DFT results

NiMgGe2O6(110) surface in C2/c, #15 was studied in the study of adsorption in HSE06+D4 (starting from r2SCAN's structures), where its HSE06-D4 Ead of H equals 0.65 eV.